- CrCo₂Ge (Cmmm): PET-OMat-S (machine-learned potential) unit cell volume (8 atoms) 94.76 Å³
- EuAgTeF (P4/nmm): MACE-MPA-0 (machine-learned potential) unit cell volume (Z = 2) 181.3 Å³
- PbHfO3 (Amm2): PET-MAD-S 1.6+D3(BJ) (machine-learned potential) unit cell volume 142.1 Å³, number of formula units Z 2
- Cd₂Mn₃O₈ (C2/m): DFT (LDA) unit cell volume (26 atoms) 278.8 Å³
- Ca4MgRu (C2/c): DFT-r2SCAN unit cell volume 751.4 Å³, number of formula units Z 4
- MgHg₂ZnSe₄ (R3m): SevenNet-0 (machine-learned potential) unit cell volume (hexagonal axes, 24 atoms) 672.2 Å³, volume per atom 28.01 Å³
- Cu2MgO3 (Pmmn): r2SCAN+U unit cell volume (Z = 2) 118.9 Å³
- Gd₄C₂Cl₅ (Immm): DFT-r2SCAN unit cell volume (22 atoms) 483.6 Å³
- triuranium silicide (I4/mcm): BLYP unit cell volume 334.2 Å³, number of formula units Z 4
- TiS (P-6m2): DFT-r2SCAN unit cell volume (Z = 1) 29.82 Å³, volume per atom 14.91 Å³
- Cd₂Zn₃S₃Se₂ (R3m): DFT-r2SCAN unit cell volume (hexagonal axes) 690.2 Å³, number of formula units Z 3
- Cu₂Au₂Ag (C2/c): DFT-PBEsol unit cell volume (Z = 4) 295.9 Å³
- Lu₂ZrN₃ (P6₃/mmc): DFT-r2SCAN unit cell volume (Z = 2) 153.6 Å³, volume per atom 12.80 Å³
- Mg4PdAu2 (R-3m): r2SCAN+SOC unit cell volume (hexagonal axes, Z = 3) 387.8 Å³
- cubic double perovskite strontium nickel molybdate: r2SCAN+U unit cell volume 488.8 Å³, number of formula units Z 4
- ordered Mg₀.₂₅Hg₀.₇₅S (P4̄3m): DFT-r2SCAN unit cell volume 201.0 Å³, number of atoms in the cell 8